Computed values

With rev-vdW-DF2, we obtain for H4PbNCl3 (R3) a cell volume (hexagonal axes, Z = 3) of 523.1 Å³.

Calculations on V3MoW (Cmcm) with HSEsol yield a unit cell volume (Z = 4) of 273.3 Å³.

Calculations on CrCo6Sn (P4/mmm) with PET-OMat-S (machine-learned potential) yield a cell volume V of 93.36 Å³ and a number of atoms in the cell of 8.

Calculations on CdHg3Tl4Cl4 (I-42m) with GGA-PBEsol yield a unit cell volume (24 atoms) of 670.8 Å³.

Calculations on MgSn2F10·2H2O (P-1) with r²SCAN+rVV10 yield a conventional cell volume (19 atoms) of 204.8 Å³.

Calculations on GeSiCSn (R3m) with PET-OMAD-S (machine-learned potential) yield a conventional cell volume (hexagonal axes) of 219.8 Å³ and a number of formula units Z of 3.

With MACE-MPA-0 (machine-learned potential), we obtain for MgP2 (Pna21) a cell volume (12 atoms) of 275.3 Å³.

With GGA-PBEsol, we obtain for Ga5P2As2Sb (R3m) a cell volume (hexagonal axes) of 681.9 Å³ and a number of formula units Z of 3.